First-principles data

When praseodymium iron gallium phosphide (PrFe<sub>2</sub>GaP) (I4mm) is calculated with DFT (LDA) (remark: doubtful), the unit cell volume (10 atoms) is 151.5 Å³ and the volume per atom is 15.15 Å³.

We ran HSEsol on TcSn15Ge31Si16O (P1) and found that its volume of the unit cell is 1509 Å³ and its number of formula units Z is 1.

When Hf<sub>2</sub>N<sub>2</sub>O (P2<sub>1</sub>/m) is calculated with r2SCAN+rVV10, the cell volume (Z = 2) is 123.0 Å³.

We ran MACE-MPA-0 (machine-learned potential) on TaIr<sub>3</sub> intermetallic (R-3m) and found that its volume of the conventional unit cell (hexagonal axes, 36 atoms) is 542.3 Å³ and its volume per atom is 15.06 Å³.

When In<sub>4</sub>GaAs<sub>4</sub>Sb (I-4m2) is calculated with DFT-PBEsol, the unit cell volume is 564.9 Å³ and the number of formula units Z is 2.

When strontium titanium tin oxide (Sr<sub>2</sub>TiSnO<sub>6</sub>) (Fm-3m) is calculated with DFT-PBEsol, the unit-cell volume (Z = 4) is 502.8 Å³ and the volume per atom is 12.57 Å³.

When AuCuSnSb (P3m1) is calculated with DFT-PBE, the unit cell volume (4 atoms) is 87.33 Å³.

We ran r2SCAN+rVV10 on potassium copper uranium selenide (KCuUSe<sub>3</sub>) (Cmcm) and found that its unit cell volume is 624.5 Å³ and its number of atoms in the cell is 24.